DFT results

With PBE+D3(BJ), we obtain for MoWS3Se (Pm, monoclinic) a volume of the unit cell of 107.4 Å³ and a number of formula units Z of 1.
With r2SCAN meta-GGA, we obtain for Cu2CsCl3 (Cmcm, orthorhombic) a volume of the unit cell of 630.4 Å³, a number of formula units Z of 4 and a volume per atom of 26.27 Å³.
Calculations on WBeN2 (P63mc, hexagonal) with r2SCAN meta-GGA yield a volume of the unit cell (8 atoms) of 70.88 Å³ and a volume per atom of 8.860 Å³.
Calculations on cordierite (Al4Mg2Si5O18) with r2SCAN meta-GGA yield a volume of the unit cell of 1557 Å³ and a number of atoms in the cell of 116.
Calculations on A15 CoV3 with WC yield a volume of the unit cell of 97.03 Å³, a number of formula units Z of 2 and a volume per atom of 12.13 Å³.
Calculations on Al4BAs4Sb (R3m) with DFT (PBEsol) yield a volume of the unit cell (hexagonal axes, 30 atoms) of 669.3 Å³.
With r2SCAN meta-GGA, we obtain for ZnMgO2 (Pmc21, orthorhombic) a volume of the unit cell of 94.56 Å³ and a number of formula units Z of 2.
Calculations on InK3As2 (Ibam, orthorhombic) with r2SCAN+rVV10 yield a volume of the unit cell (24 atoms) of 790.3 Å³.
Calculations on Sn2Rh2Sr (Fmmm, orthorhombic) with HSE06 hybrid DFT yield a volume of the unit cell (20 atoms) of 450.2 Å³.
Calculations on MgAgSb (F-43m) with r2SCAN meta-GGA yield a volume of the unit cell of 275.6 Å³, a number of formula units Z of 4 and a volume per atom of 22.97 Å³.
With HSE06 hybrid DFT, we obtain for AlInO3 (P63/mmc, hexagonal) a volume of the unit cell of 108.2 Å³, a number of formula units Z of 2 and a volume per atom of 10.82 Å³.
Calculations on palladium ditelluride (PdTe2) (P-3m1, trigonal) with rev-vdW-DF2 yield a volume of the unit cell of 74.07 Å³, a number of atoms in the cell of 3 and a volume per atom of 24.69 Å³.
Calculations on antifluorite lithium sulfide with SevenNet-0 (machine-learned potential) yield a volume of the unit cell (12 atoms) of 187.3 Å³.
With r2SCAN meta-GGA, we obtain for SrLa3Te4 (Pm-3m) a volume of the unit cell (Z = 1) of 278.5 Å³.
Calculations on Ir4YMg (F-43m, cubic) with HSE12s yield a volume of the unit cell (24 atoms) of 404.6 Å³ and a volume per atom of 16.86 Å³.
With PET-MAD-S 1.6 (machine-learned potential), we obtain for YAgS2 (R-3m, rhombohedral) a volume of the unit cell (hexagonal axes) of 258.4 Å³, a number of formula units Z of 3 and a volume per atom of 21.53 Å³.
With PET-OMat-S (machine-learned potential), we obtain for InCu2Au (P3m1, trigonal) (remark: doubtful: it relaxed to a cell whose proportions differ from the given one's by over 8%) a volume of the unit cell of 67.48 Å³ and a number of atoms in the cell of 4.
With HSE06 hybrid DFT, we obtain for SnIn6Ag (P4/mmm, tetragonal) a volume of the unit cell (8 atoms) of 202.1 Å³.
Calculations on AlRuTa2 (Immm, orthorhombic) with MS0 yield a volume of the unit cell of 125.3 Å³ and a number of formula units Z of 2.
With HSE06+D3, we obtain for LiGaGe-type LiBeSb (P63mc) a volume of the unit cell of 93.30 Å³, a number of atoms in the cell of 6 and a volume per atom of 15.55 Å³.
With r2SCAN meta-GGA, we obtain for NbTi3N4 (P3m1, trigonal) a volume of the unit cell (Z = 1) of 78.72 Å³.
Calculations on PdBaS6 (P-1, triclinic) with HSE06 hybrid DFT yield a volume of the unit cell (8 atoms) of 241.1 Å³ and a volume per atom of 30.14 Å³.
With r2SCAN meta-GGA, we obtain for Mg3BePo4 (P-43m) a volume of the unit cell (Z = 1) of 269.9 Å³.
With r2SCAN meta-GGA, we obtain for AlW6Nb (R-3m, rhombohedral) a volume of the unit cell (hexagonal axes, 24 atoms) of 383.4 Å³.